First-principles data

When La2CBr2 (space group R-3m) is calculated with r2SCAN, the magnetic moment is 0.00 μB/formula unit.